Computed values

According to r²SCAN, an amorphous SiO2/HfO2 gate stack with 50% V–50% Yb oxide dipole layer (remark: a learned potential made the glass) has a threshold-voltage change (ΔV_TH) of -0.137 V, a thickness increase of 3.04 angstrom and a per-cation energy referenced to the corresponding crystalline oxide of -0.014 eV.
According to r²SCAN, an amorphous SiO2/HfO2 gate stack with 75% Mg–25% Ta oxide dipole layer (remark: a learned potential made the glass) has a threshold-voltage change (ΔV_TH) of -0.267 V, a thickness increase of 1.93 angstrom and a per-cation energy referenced to the corresponding crystalline oxide of 0.074 eV.
According to r²SCAN, amorphous SiO2/largely crystalline HfO2 with a mixed oxide layer of 50% Lu and 50% Ti (remark: a learned potential made the glass) has a threshold-voltage change (ΔV_TH) of -0.128 V, a thickness increase of 2.427 angstrom and a per-cation energy referenced to the corresponding crystalline oxide of 0.122 eV.